We ran PBEsol on hexagonal CoCN2 (cobalt carbodiimide) (P63/mmc) and found that its volume is 8.6 Å3/atom.
When monoclinic C6H18N2O6S2Zn (C2/c) is calculated with r2SCAN+rVV10, the mean atoms-in-molecules (AIM) charge on N is -1.19 e, the mean atoms-in-molecules (AIM) charge on H is 0.18 e, the mean atoms-in-molecules (AIM) charge on Zn is 1.38 e, the mean atoms-in-molecules (AIM) charge on C is 0.12 e, the mean atoms-in-molecules (AIM) charge on O is -1.37 e and the mean atoms-in-molecules (AIM) charge on S is 2.60 e.
When a film of rock-salt NbN (100) on PbCl2 (001), lattice match 3 is calculated with r2SCAN+rVV10 (remark: this method failed a lab check: work of separation), the separation work is 0.724 J m-2.
We ran r2SCAN on tetragonal Fe2GaAl (I4/mmm) and found that its reflectivity for light of wavelength 450 nm is 46 %, its reflectivity for light of wavelength 550 nm is 44 %, its reflectivity for light of wavelength 633 nm is 50 % and its reflectivity for light of wavelength 650 nm is 51 %.